r²SCAN+rVV10 predicts that SbNS2F6 (space group C2/m) has a distance to the convex hull of 68 meV per atom, a cohesive energy Ec of 3.57 eV per atom, a density ρ of 3.25 g/cc and a formation energy E_f calculated with spin–orbit coupling (SOC) of -1.656 eV per atom.

r²SCAN+rVV10 predicts that Os3H2C8O8S2 (space group C2/c) has a distance to the convex hull of 188 meV per atom, a cohesive energy Ec of 5.92 eV per atom, a density ρ of 4.08 g/cc and a formation energy E_f calculated with spin–orbit coupling (SOC) of -0.645 eV per atom.

r²SCAN+U gives CsTl2NpCl6 (space group P21/c) a distance to the convex hull of 33 meV per atom and a density ρ of 4.58 g/cc.

r²SCAN+rVV10 gives Sr4AsNTe (space group Cmcm) a distance to the convex hull of 13 meV per atom, a cohesive energy Ec of 3.97 eV per atom, a density ρ of 4.57 g/cc and a formation energy E_f calculated with spin–orbit coupling (SOC) of -1.381 eV per atom.